Computed values

Compound & Space group & Theory & Remark & Total magnetic moment per formula unit [Bohr magnetons] \\
\hline
Li6PbZnF12 & R-3 & r²SCAN+rVV10 & - & 0.00 \\
Ru2W3C2N3 & P-6m2 & r²SCAN & another spin order may be lower & 1.99 \\
orthorhombic RbHf2Se6 & Immm & r²SCAN+rVV10 & - & 0.00 \\
MnH2 & Fm-3m & GGA-PBEsol & - & 2.42 \\
orthorhombic YZrO2N & Pnma & r²SCAN & - & 0.00 \\
hexagonal FeGa2Al6 & P-62m & HSE & other calculations of this phase find no net moment & 0.52 \\
cubic perovskite LaCoO3 & - & HSEsol & doubtful & 0.00 \\
monoclinic TaOI3 & P21/m & r²SCAN+rVV10 & - & 0.00 \\
hexagonal YGaO3 & P63cm & r²SCAN & - & 0.00 \\
monoclinic Sr5Si2N6 & C2/c & r²SCAN & - & 0.00 \\
tetragonal Co4Ga3Ge & P4/mmm & OFR2 & - & 1.85 \\
K2BaIrO4 & I-4m2 & PBEsol+SOC & - & 0.00 \\
trigonal KBaUCl6 & P-31c & r²SCAN+U & - & 3.00 \\
cubic Fr2HgF6 & Fm-3m & r²SCAN & - & 0.00 \\
monoclinic Li2FeO3 & C2/c & r²SCAN+U & - & 0.00 \\
monoclinic Na2PdCl6 & P21/c & r²SCAN+rVV10 & - & 0.00 \\